orthorhombic Ga$_4$N$_3$As (#25) by LDA → cell volume 106.1 Å³, number of atoms in the cell 8
HgMgS2 (P3m1) by PBEsol → cell volume (4 atoms) 96.00 Å³
tetragonal Zr$_4$Mn (#87) by BEEF-vdW → cell volume (Z = 2) 204.8 Å³, volume per atom 20.48 Å³
triclinic C$_{13}$H$_9$ClCu$_2$N$_4$ (#2) by r2SCAN+rVV10 → cell volume 613.1 Å³, number of formula units Z 2
NdPd2Si (Pnma) by r2SCAN → cell volume (Z = 4) 296.0 Å³
monoclinic Sr$_2$Ag$_2$O$_3$ (#12) by r2SCAN → cell volume (14 atoms) 244.9 Å³
monoclinic As$_7$P$_5$Te$_{12}$ (#8) by rVV10 → cell volume (48 atoms) 1327 Å³, volume per atom 27.65 Å³
orthorhombic FeF$_3$ (ferric fluoride) (#63) by r2SCAN+U → cell volume 432.0 Å³, number of formula units Z 8
hexagonal SrHOCl (#186) by SevenNet-0 (machine-learned potential) → cell volume 154.4 Å³, number of formula units Z 2
InAlAsSb (R3m) by PET-OMat-S (machine-learned potential) → cell volume (hexagonal axes) 358.0 Å³, number of formula units Z 3
monoclinic Ba$_3$SrCa$_4$Sn$_4$ (#6) by PBEsol → cell volume 432.1 Å³, number of formula units Z 1
tetragonal IrCu (#123) by LDA → cell volume 25.17 Å³, number of formula units Z 1